HSE06 gives a chlorine-on-bromine substitution (ClBr) in Rb<sub>2</sub>TeBr<sub>4</sub>I<sub>2</sub> [No. 87] (1/20 substitution) (remark: doubtful) a lattice constant c of 11.59 Å.